r²SCAN gives the (331) fluorite zirconium dioxide surface (outermost layer O, subsurface Zr, from the bulk band edges) a valence band maximum below the vacuum level of 6.20 eV.
HSE predicts that the (11-20) surface of CdCN2 [R-3m] (8.8 Å film) has a valence band maximum below the vacuum level of 5.61 eV.
r2SCAN+U gives the (211) surface of Ba2PtTiO6 [Fm-3m] a valence band maximum below the vacuum level of 5.06 eV.
r2SCAN+rVV10 predicts that the (100) sulvanite-type copper vanadium telluride surface has a valence band maximum below the vacuum level of 4.40 eV.
HSE gives the (103) tetragonal ErLiO2 surface (outermost layer Li, subsurface O and O, from the bulk band edges) (remark: 4f levels left out) a valence band maximum below the vacuum level of 6.26 eV.
HSE gives the (110) surface of lutetium aluminum garnet (Lu3Al5O12) (outermost layer a half layer of Al, subsurface O, from the bulk band edges) a valence band maximum below the vacuum level of 8.24 eV.
HSE gives the (71-2) surface of Ba6TeSe2S3 [C2/m] (ending in Ba4TeSeS2 (out of Ba6TeSe2S3) over Ba6TeSe2S3, from the bulk band edges) a valence band maximum below the vacuum level of 4.69 eV.
r2SCAN+rVV10 predicts that the (11-1) surface of barium aluminum sulfide Ba3Al2S6 [C2/c] (outermost layer BaS, subsurface S, from the bulk band edges) has a valence band maximum below the vacuum level of 5.16 eV.
r2SCAN+rVV10 predicts that the (0001) surface of barium indium phosphide BaIn2P2 [P63/mmc] (outermost layer In, subsurface P, from the bulk band edges) has a valence band maximum below the vacuum level of 4.46 eV.
r²SCAN predicts that the (100) surface of bismuth copper platinum sulfide BiCuPtS3 [P212121] (outermost layer Bi, subsurface Cu, 3 S, Bi, 2 Pt, Cu and 3 S, from the bulk band edges) has a valence band maximum below the vacuum level of 3.36 eV.
r²SCAN predicts that the (10-10) La4SrSi3O13 surface [P-3] has a valence band maximum below the vacuum level of 6.87 eV.
r²SCAN predicts that the (100) strontium dialuminate surface [C2/c] (outermost layer a half layer of SrO, subsurface AlO2, from the bulk band edges) has a valence band maximum below the vacuum level of 5.41 eV.
r2SCAN+rVV10 gives the (100) NdBCSe surface [Cmce] (remark: 4f levels left out) a valence band maximum below the vacuum level of 6.24 eV.
r2SCAN+rVV10 predicts that the (110) surface of silver indium gallium selenide Ag3InGa2Se6 [I-4] (outermost layer Se, subsurface Ag3Ga3Se4, from the bulk band edges) has a valence band maximum below the vacuum level of 5.68 eV.
r²SCAN gives the (010) surface of platinum tin sulfide PtSnS [Pca21] (outermost layer S, subsurface Pt, from the bulk band edges) a valence band maximum below the vacuum level of 5.87 eV.
r²SCAN predicts that the (102) CaSiP2 surface [P41212] (outermost layer P, subsurface 3 Ca (out of Ca3Si), CaSi (out of Ca3Si) and P, from the bulk band edges) has a valence band maximum below the vacuum level of 4.69 eV.
HSE gives the (100) sodium tetrabromogallate surface [Pnma] (outermost layer 2 Br, subsurface Na, from the bulk band edges) a valence band maximum below the vacuum level of 7.68 eV.
HSE predicts that the (001) surface of silver magnesium nickel fluoride AgMgNiF6 [C2/c] (outermost layer Ag, subsurface 3 F, from the bulk band edges) has a valence band maximum below the vacuum level of 7.69 eV.
HSE gives the (10-11) lanthanum fluoride selenide surface [P63/mmc] (outermost layer a half layer of Se, subsurface F, from the bulk band edges) a valence band maximum below the vacuum level of 6.42 eV.
HSE predicts that a (10-10) film of Rb2O (about 14 Å thick, with K for the outermost Rb) has a valence band maximum below the vacuum level of 2.19 eV.
r²SCAN predicts that the (010) surface of Ag3AsS4 [Pmn21] (ending in 2 S over 2 Ag, from the bulk band edges) has a valence band maximum below the vacuum level of 5.81 eV.
HSE gives the (10-2) lanthanum zinc pentaborate surface [P21/c] (outermost layer LaO, subsurface BO, from the bulk band edges) a valence band maximum below the vacuum level of 6.82 eV.
r2SCAN+rVV10 predicts that the (10-2) MoSbOF9 surface [P21/c] (outermost layer F, subsurface F, from the bulk band edges) has a valence band maximum below the vacuum level of 10.27 eV.
HSE predicts that the (001) ordered Ba0.5Sr0.5O2 surface [C2/m] (outermost layer SrO2, subsurface O, from the bulk band edges) has a valence band maximum below the vacuum level of 4.40 eV.
HSE gives the (110) HfSr2GeO6 surface [P4/mmm] (outermost layer a half layer of O, subsurface Sr2HfGeO2, from the bulk band edges) a valence band maximum below the vacuum level of 7.38 eV.
r²SCAN predicts that the (001) ordered Sc0.125Ga0.875N surface [Cm] (outermost layer Ga2N2, subsurface ScGaN2, from the bulk band edges) has a valence band maximum below the vacuum level of 6.39 eV.
r²SCAN predicts that the (001) AgOF surface [P-1] (outermost layer a half layer of O, subsurface a half layer of O and Ag, from the bulk band edges) has a valence band maximum below the vacuum level of 5.48 eV.
HSE gives the (110) surface of sodium erbium chloride NaErCl4 [P2/c] (outermost layer Cl, subsurface Cl, from the bulk band edges) (remark: 4f levels left out) a valence band maximum below the vacuum level of 9.19 eV.
GGA-PBEsol predicts that the Ge_{In} defect in a sheet of InSbO3 (sublattice concentration 1/6) has a valence band maximum below the vacuum level of 3.09 eV.
HSE predicts that the (001) Li5NBr2 surface [Immm] (outermost layer Br, subsurface 2 Li, from the bulk band edges) has a valence band maximum below the vacuum level of 5.37 eV.
HSE predicts that the (100) surface of zinc hafnium nitride ZnHfN2 [I41/amd] (outermost layer ZnHfN2, subsurface ZnHfN2, from the bulk band edges) has a valence band maximum below the vacuum level of 4.54 eV.
WC predicts that the (11-20) ordered In0.5Al0.5As0.5Sb0.5 surface [P3m1] (10.8-Å-thick slab) has a valence band maximum below the vacuum level of 4.74 eV.